{"formula": "rhombohedral Ag3Bi6Ni2Pt", "sg": "R-3", "xc": "GGA-PBEsol", "polycrystalline longitudinal sound velocity [km s⁻¹]": 3.221, "S-wave velocity of the polycrystalline material [km s⁻¹]": 1.502, "elastic-constant Debye temperature TD [K]": 178.1}